Calculated properties

Within r2SCAN+rVV10 with HSE06 band edges, LaOCl/MoTeS bilayer (remark: this method failed a lab check: barrier for holes) is found to have a hole barrier from the lower sheet into the upper of 1.81 eV.
Within r2SCAN+rVV10 with HSE06 band edges, W₀.₇₅Mo₀.₂₅Te₂/MoSeS bilayer (remark: this method failed a lab check: barrier for holes) is found to have a hole barrier from the lower sheet into the upper of -1.371 eV.
MoSe₂/GeH bilayer was studied in r2SCAN+rVV10 with HSE06 band edges (remark: this method failed a lab check: barrier for holes), where its hole barrier from the lower sheet into the upper equals 0.502 eV.